We ran DFT-r2SCAN on α-Na<sub>2</sub>PtO<sub>3</sub> and found that its vibrational entropy (50 K) is 6.0 J/(mol K), its vibrational entropy (100 K) is 25.2 J/(mol K), its vibrational entropy (200 K) is 72.6 J/(mol K), its vibrational entropy (298 K) is 114.6 J/(mol K), its vibrational entropy (600 K) is 206.4 J/(mol K) and its vibrational entropy (1000 K) is 279.6 J/(mol K).
We ran DFT-r2SCAN on K<sub>3</sub>Ta(O<sub>2</sub>)<sub>4</sub> (space group I-42m, No. 121) and found that its vibrational entropy (50 K) is 40 J/(mol K), its vibrational entropy (100 K) is 108 J/(mol K), its vibrational entropy (200 K) is 223 J/(mol K), its vibrational entropy (298 K) is 311 J/(mol K), its vibrational entropy (600 K) is 493 J/(mol K) and its vibrational entropy (1000 K) is 640 J/(mol K).